Calculated properties

| Formula | Space group | Case | Theory | Remark | Result | lab value |
|---|---|---|---|---|---|---|
| InFe$_8$Nb$_3$ | P3m1, trigonal | - | r2SCAN | - | plasma frequency ω$_p$ 1.93 eV; √⟨v_F²⟩ 1.57 ×10⁵ m/s; λ × ρ$_0$ 22.9 ×10⁻¹⁶ Ω m²; minimum plasma frequency 1.90 eV; largest intraband plasma frequency 1.98 eV; resistivity–mean free path product along the best axis 21.4 ×10⁻¹⁶ Ω m² | - |
| Ru$_3$Ba$_2$O$_{10}$ | C2/m, monoclinic | - | r2SCAN | has imaginary modes; may be too low, without LO-TO splitting | maximum phonon frequency 739 1/cm | - |
| Ag$_2$CsAsO$_4$ | I-42m, tetragonal | - | r2SCAN | - | arsenic 4p occupation number per atom 1.2; barycentre of the filled part of the As 4p band referenced to the valence band edge E$_v$ -5.23 eV; oxygen 2p occupation number per atom 5.1; barycentre of the filled part of the O 2p band referenced to the valence band edge E$_v$ -3.12 eV | - |
| hexagonal CdTe | - | valence-band holes | r2SCAN + SOC | The undoped crystal's own electrons and holes change the coefficient by 10 μV/K or more up to 10¹⁸ per cm³ at 900 K, and the second set's often at heavier doping and lower temperature too. Those values hang on the gap, and on giving electrons and holes the same relaxation time. r2SCAN usually makes a gap too narrow. HSE06 gives these bands a gap of 1.32 eV | thermopower at room temperature for a doping level of 1e+18 cm⁻³ 454 μV K⁻¹; thermopower at room temperature for a doping level of 1e+19 cm⁻³ 268 μV K⁻¹; thermopower at room temperature for a doping level of 1e+20 cm⁻³ 116 μV K⁻¹; thermopower at room temperature for a doping level of 1e+21 cm⁻³ 30 μV K⁻¹ | - |
| FeLuC$_2$ | Amm2, orthorhombic | - | r2SCAN + SOC | - | m$_L$(Fe) with spins along the c direction 0.052 Bohr magnetons | - |
| Ag$_6$Ba$_5$ | Cmmm, orthorhombic | - | r2SCAN | - | interband contribution to ε$_2$ at 3 eV 4.4; interband contribution to ε$_2$ at 5 eV 2.9 | - |
| Ag2Pd3Sn2 | R3m | - | r2SCAN | - | volume 18.3 A^3/atom | - |
| W$_2$Ca$_3$N$_6$ | I4/mmm, tetragonal | -2.4% equibiaxial strain in (001) | PET-MAD-S 1.6 (machine-learned potential) | - | lowest zone-center optical phonon frequency (negative if imaginary) 42.65 1/cm | - |
| AuRb$_2$Br$_5$ | I4mm, tetragonal | - | r2SCAN+rVV10 | - | n-type DOS effective mass 3.2 m_0; effective density of states in the conduction band at room temperature 1.5e+20 cm⁻³; energy difference between the first and second conduction bands 2.54 eV; hole effective mass 1.1 m_0; density of states effective mass of holes 4.5 m_0; effective DOS N$_v$ (T = 300 K) 2.4e+20 cm⁻³ | - |
| Heusler MnFe$_2$Si | - | - | r2SCAN | - | crystallographic density D$_x$ 7.49 g/cm3; energy relative to competing phases 84 meV per atom; cohesive energy 4.49 eV per atom; N(E$_F$) 0.58 per eV per atom | - |
| herzenbergite (SnS) | - | electrons as charge carriers | HSE06 + SOC | - | maximum power factor divided by relaxation time at room temperature 12 ×10¹⁰ W/(m K² s); maximum power factor divided by relaxation time at 600 K 40 ×10¹⁰ W/(m K² s); maximum power factor divided by relaxation time at 900 K 76 ×10¹⁰ W/(m K² s) | - |
| Bi3AsTe6 | R3m | - | r2SCAN+rVV10 | - | crystallographic density D$_x$ 7.33 g/cm3; energy relative to competing phases 21 meV per atom; cohesive energy 2.75 eV per atom | - |
| antiperovskite AlY$_3$C | - | - | PBEsol | doubtful: differences from other cells or methods may come from unequal k-meshes, smearings or other settings; without LO-TO splitting | highest Γ-point phonon frequency 314 1/cm | - |
| monoclinic Ag$_2$CO$_3$ | - | native Ag interstitial, in equilibrium with the competing phases the host would decompose into | r2SCAN with HSE06 band edges | further charges may be stable | E$_{form}$ at the VBM (q = -1) 3.75 eV | - |
| MnSO$_4$·4H$_2$O | P2$_1$/c, monoclinic | - | r2SCAN+U+rVV10 shifted to the HSE06 gap | - | refractive index at 589 nm for light polarized almost perpendicular to the bc plane 1.54; RI at 589 nm (along b) 1.56; RI at 589 nm (5° from the c axis) 1.56 | refractive index 1.508 (monoclinic, single value listed) |
| InSn3C3N | Pm | - | r2SCAN | - | volume 15.9 A^3/atom | - |
| Nd$_{3}$CuGeS$_{7}$ | P6$_{3}$, hexagonal | - | r2SCAN shifted to the HSE06 gap | - | n(0) 2.59; ion-clamped dielectric constant 6.69; n(589 nm) 2.75; Δn (long-wavelength limit) 0.079; refractive-index anisotropy at 589 nm 0.109; Abbe's number 12 | - |
| CoMo$_2$B$_2$ | Immm, orthorhombic | (112)-oriented surface, NM calculation | r2SCAN | - | workfunction 4.88 eV | - |
| BiCuO$_5$As | P-1, triclinic | - | r2SCAN shifted to the HSE06 gap | - | threshold energy for direct absorption of 1 per micrometer 3.96 eV; calculated optical absorption onset relative to E$_g$ 0.09 eV; threshold energy for direct absorption of 10 per micrometer 4.34 eV; direct contribution to the absorption coefficient at 589 nm 0.00 per μm; photovoltaic efficiency limit of a 0.5 μm film from direct optical transitions 0.0 % | - |
| PtFe | P4/nmm, tetragonal | - | PBEsol | - | lowest zone-center optical phonon frequency (negative if imaginary) 63.41 1/cm | - |
| Rh$_4$La$_2$Ge$_3$Sb | P-4m2, tetragonal | - | r2SCAN | - | density of states at the Fermi level 0.48 per eV per atom | - |
| GaKOS | Pmm2, orthorhombic | - | LDA | - | N(E) within ~0.2 eV of E$_F$ 0.104 states/eV per atom | - |
| HfGeTe$_4$ | Cmc2$_1$, orthorhombic | neutral Ge monovacancy, Ge-rich limit | r2SCAN+rVV10 | - | change in total magnetic moment 0.0 Bohr magnetons | - |
| NiBi$_4$S$_7$ | C2/m, monoclinic | - | r2SCAN | - | ratio of bulk modulus to shear modulus 1.60; P-wave velocity V$_P$ 3.33 km/s; transverse sound velocity 1.95 km/s; average acoustic velocity 2.16 km/s; characteristic Debye temperature Θ 223 K; theoretical minimum κ$_L$ 0.48 W/(m·K) | - |
| CaGe2 | I41/amd | (110) surface | PBEsol | - | workfunction 3.68 eV | - |
| TaEuNa$_5$P$_4$ | Cc, monoclinic | - | r2SCAN | - | ⟨q$_{Bader}$⟩(Na) 0.82 e; ⟨q$_{Bader}$⟩(Eu) 1.36 e; ⟨q$_{Bader}$⟩(Ta) 1.48 e; ⟨q$_{Bader}$⟩(P) -1.74 e | - |
| Ti$_4$K$_4$OI$_{12}$ | Cm, monoclinic | - | r2SCAN+U+rVV10 | - | potassium 3p occupation number per atom 6.0; barycentre of the filled part of the K 3p band referenced to the valence band edge E$_v$ -13.90 eV; titanium 3d occupation number per atom 2.5; barycentre of the filled part of the Ti 3d band referenced to the valence band edge E$_v$ -1.64 eV; oxygen 2p occupation number per atom 5.0; barycentre of the filled part of the O 2p band referenced to the valence band edge E$_v$ -5.18 eV | - |
| NaB15 | Imma | - | revTPSS | - | ΔE$_f$ -0.05 eV per atom | - |
| Hg(HF)2(AsF6)2 | P-1 | - | r2SCAN+rVV10 | - | hydrogen 1s occupation number per atom 0.2; barycentre of the filled part of the H 1s band referenced to the valence band edge E$_v$ -5.69 eV; fluorine 2p occupation number per atom 5.5; barycentre of the filled part of the F 2p band referenced to the valence band edge E$_v$ -1.96 eV | - |
| CuRh$_9$Fe$_2$ | P4/mmm, tetragonal | - | r2SCAN | - | largest sphere-integrated spin magnetic moment 3.37 Bohr magnetons | - |
| Sn$_2$SrBaSb | Imm2, orthorhombic | - | r2SCAN+rVV10 | - | plasma frequency ω$_p$ 2.57 eV; √⟨v_F²⟩ 4.97 ×10⁵ m/s; λ × ρ$_0$ 39.5 ×10⁻¹⁶ Ω m²; minimum plasma frequency 2.40 eV; largest intraband plasma frequency 2.83 eV; resistivity–mean free path product along the best axis 34.0 ×10⁻¹⁶ Ω m² | - |
| Ga7SbSi8O28 | P1 | - | r2SCAN | - | magnetic moment 0.00 μB/atom | - |